Simulation summary

| Crystal | Space group | Case | Method | Remark | Result |
|---|---|---|---|---|---|
| Nb2Rh2GaBi | I-42d | - | DFT-r2SCAN | - | mean Bader basin volume (Nb) 15.7 Å³; mean Bader basin volume (Rh) 21.1 Å³; mean Bader basin volume (Ga) 16.6 Å³; mean Bader basin volume (Bi) 24.7 Å³ |
| amorphous 86GeO2-14TiO2 (mol%) | - | - | r2SCAN+rVV10 | a learned potential made the glass | harmonic heat capacity (500 K) 0.633 J/(g K); harmonic heat capacity (600 K) 0.661 J/(g K) |
| Nb6CN2 | - | film with its surfaces parallel to the (10-10) planes, roughly 9 angstroms thick, using the ordered phase's crystallographic axes, outermost niobium atoms replaced by tantalum | optB88-vdW | - | density of states within about 0.2 eV of the Fermi level 0.689 states/eV per atom |
| NdSc(PO4)2(100) surface | I-4m2 | - | DFT-r2SCAN | - | surface energy 0.6 J/m2 |
| Hf4Ta4Se3S | I4mm | - | r2SCAN+D3(BJ) | - | lowest optical phonon at the zone centre (negative if imaginary) 56.89 cm⁻¹ |
| InAsS4 | I-4 | hydrogen interstitial | r2SCAN+rVV10 with HSE06 band edges | further charges may be stable | transition level above valence band (+1/-1) 1.68 eV; transition level below conduction band (+1/-1) 1.26 eV |
| Ti2Pd2In | P42/mnm | - | DFT-r2SCAN | - | mean Bader basin volume (Ti) 10.7 Å³; mean Bader basin volume (Pd) 21.0 Å³; mean Bader basin volume (In) 21.3 Å³ |
| Hf2ZrPt4Sb4 | I-42m | - | DFT-r2SCAN | - | electron mass (in the ab plane) 0.75 m_e; electron mass (along c) 0.97 m_e |